Calculated properties

[r²SCAN+rVV10] tin-germanium-arsenic-tellurium glass (8 at.% Sn, 41 at.% Ge, 20 at.% As and 31 at.% Te) (remark: a learned potential made the glass; this method failed its lab check; its conductivities tend to be low): Allen–Feldman (AF) thermal conductivity at T = 300 K = 0.182 W/(m K), thermal diffusivity a (T = 300 K) = 0.130 mm²/s
[r²SCAN+rVV10] trigonal GeO2(10-11)/LiTa3O8(110) interface: work of interfacial separation = 0.900 J/m^2, shortest interfacial contact distance = 1.75 Å, interface dipole barrier = -1.01 eV
[r²SCAN + SOC] orthorhombic ordered GeTe0.5Se0.5 (Pmc21) (remark: The undoped crystal's own electrons and holes change the coefficient by 10 μV/K or more up to 10¹⁹ per cm³ at 600 K and up to 10²⁰ at 900 K, and the second set's often at heavier doping and lower temperature too. Those values hang on the gap, and on giving electrons and holes the same relaxation time. r2SCAN usually makes a gap too narrow. HSE06 gives these bands a gap of 0.36 eV): Sc (undoped, 300 K) = 155 μV K⁻¹, Sc (undoped, 600 K) = -21 μV K⁻¹, Sc (undoped, 900 K) = -59 μV K⁻¹
[r²SCAN] rhombohedral Sc2NO (R-3m): cell length a = 3.156 Å, c lattice constant = 15.54 Å, ρ_calc = 4.456 g cm⁻³, mean nearest-neighbour distance = 2.218 Å
[r²SCAN] orthorhombic PNF2 (Cmc21): index of refraction for a-polarized light = 1.415, nb = 1.477, index of refraction for c-polarized light = 1.640 [lab value: PNF2 (P21/c): refractive index = 1.463 (at 589 nm, greatest principal value, 293 K), refractive index = 1.37 (at 589 nm, least principal value)]
[r²SCAN+rVV10] ZnSnSb2(110)/MgF2(100) interface: work of interfacial separation = 0.35 J/m^2, shortest interfacial contact distance = 2.37 Å, interface dipole barrier = -0.33 eV
[r²SCAN+rVV10 with HSE06 band edges] tetragonal ordered Mg0.25Cd0.5Zn0.25Se (I-4), N dopant on a Se site (N_Se): no. of unpaired e⁻ (charge +1) = 0.00, no. of unpaired e⁻ (charge 0) = 1, no. of unpaired e⁻ (charge -1) = 0.00
[r²SCAN+rVV10 with HSE06 band edges] rocksalt barium monosulfide (Fm-3m), O dopant on a S site (O_S): 0–0 transition energy for electron capture starting from charge state +1 = 2.68 eV, reorganization energy for electron capture by the q = +1 defect = 0.66 eV, mean phonon energy Eph for capture of an electron by the +1 charge state = 18 meV, Huang–Rhys factor (lower bound) for electron capture in the +1 charge state = 37.0, classical electron capture barrier for charge state +1 = 1.56 eV, peak emission energy Eem for electron capture at charge +1 (if radiative) = 2.02 eV
[GGA-PBEsol] rocksalt scandium monoselenide (100) surface: specific surface energy = 0.5 J/m^2
[r²SCAN+rVV10] Zn(0001) on a Mo2C(111) substrate: work of separation (WoS) = 2.53 J/m^2, work of adhesion (lesser of the work of separation and twice the metal surface energy) = 1.15 J/m^2, Young–Dupré contact angle = 0 °, metal–substrate distance = 1.49 Å
[r²SCAN] monoclinic Cu2C5NH4SCl (Pc): elastic modulus c11 = 40.6 GPa, elastic modulus c12 = 16.9 GPa, elastic modulus c13 = 18.6 GPa, elastic modulus c22 = 95.2 GPa, elastic modulus c23 = 19.6 GPa, elastic modulus c33 = 29.8 GPa
[PET-MAD-S 1.6 (machine-learned potential)] Ta3Nb3Pt2 (R32), 1 + 1 superlattice: average volume per atom = 17 A^3/atom